{"compound": "LiCrP2O7", "space_group": "P21", "method": "HSE06", "calculated minimum vertical gap between the valence and conduction bands [eV]": 4.80}
{"compound": "CoPdBr4", "space_group": "C2/c", "method": "HSE06", "calculated minimum vertical gap between the valence and conduction bands [eV]": 2.34}
{"compound": "C12H12BN8Tl", "space_group": "P-1", "method": "r2SCAN+rVV10", "calculated minimum vertical gap between the valence and conduction bands [eV]": 4.49, "calculated energy gap including spin-orbit interaction [eV]": 4.31}
{"compound": "B3 BeS", "method": "HSE06", "calculated minimum vertical gap between the valence and conduction bands [eV]": 6.79}